First-principles data

## monoclinic Ba$_{5}$Cr$_{5}$O$_{14}$ [#12]
r2SCAN+U results
magnetic moment: 0.00 μB per formula unit

## cubic Li$_{4}$RhAu$_{6}$Ge$_{6}$ [#229]
DFT-r2SCAN results
net moment per formula unit: 0.00 μB